{"compound": "Pb2SnC12F6", "space_group": "P1, no. 1", "method": "r2SCAN+rVV10", "unit cell volume [Å³]": 257.5, "number of formula units Z": 1, "volume per atom [Å³]": 12.26}
{"compound": "SrRuGa", "space_group": "P4/nmm", "method": "optB86b-vdW", "cell volume V (6 atoms) [Å³]": 139.7}
{"compound": "TaNb2W3", "space_group": "P4/mmm, no. 123", "method": "MACE-MPA-0 (machine-learned potential)", "conventional cell volume [Å³]": 102.5, "number of atoms in the cell": 6}
{"compound": "SbS2", "space_group": "C2/m, no. 12", "method": "r2SCAN+D3(BJ)", "unit cell volume (Z = 8) [Å³]": 570.4, "volume per atom [Å³]": 23.77}
{"compound": "Cs2SnClBr5", "space_group": "I4mm, no. 107", "method": "hybrid DFT (HSE06)", "cell volume V (Z = 2) [Å³]": 678.4}
{"compound": "In9Se8", "space_group": "P-6m2, no. 187", "method": "r2SCAN+rVV10", "volume of the conventional unit cell [Å³]": 558.8, "number of atoms in the cell": 17, "volume per atom [Å³]": 32.87}
{"compound": "Co7AuIn4", "space_group": "P-6m2, no. 187", "method": "DFT (PBEsol)", "unit cell volume [Å³]": 173.4, "number of atoms in the cell": 12, "volume per atom [Å³]": 14.45}
{"compound": "VPbO2", "space_group": "R-3m, no. 166", "method": "LDA+U", "conventional cell volume (hexagonal axes, Z = 3) [Å³]": 168.4}
{"compound": "LuMg2B6", "space_group": "P6/mmm, no. 191", "method": "DFT (r2SCAN)", "unit cell volume [Å³]": 90.90, "number of atoms in the cell": 9}
{"compound": "NiAs-type PtSn", "method": "r2SCAN+rVV10", "volume of the conventional unit cell (Z = 2) [Å³]": 80.20}
{"compound": "WRu2Al", "space_group": "P4/mmm, no. 123", "method": "DFT (PBEsol)", "conventional cell volume [Å³]": 55.78, "number of atoms in the cell": 4}
{"compound": "EuPtAl2", "space_group": "R-3m, no. 166", "method": "HSE12s", "unit cell volume (hexagonal axes) [Å³]": 270.8, "number of atoms in the cell": 12}